When CaPtAl in Pnma is calculated with r2SCAN, the shear modulus is 33.5 GPa, the Young modulus is 89.3 GPa, the Poisson ratio is 0.33, the mass density is 7.29 g/cc, the K is 90.1 GPa and the A^U is 0.55.

When holes in Ba2MgO3 in C2/c is calculated with r²SCAN + SOC, the S at carrier concentration 1e+18 cm⁻³ and T = 300 K is 695 μV K⁻¹, the S at carrier concentration 1e+19 cm⁻³ and T = 300 K is 497 μV K⁻¹, the S at carrier concentration 1e+20 cm⁻³ and T = 300 K is 303 μV K⁻¹ and the S at carrier concentration 1e+21 cm⁻³ and T = 300 K is 131 μV K⁻¹.